DFT results

- Al2GaP3 (space group I-4m2), -1.2% [001] uniaxial strain: HSE06 hybrid DFT calculated smallest direct gap 2.487 eV
- GaRa3N3 (space group P63/m): HSE06 hybrid DFT calculated band gap 0.5 eV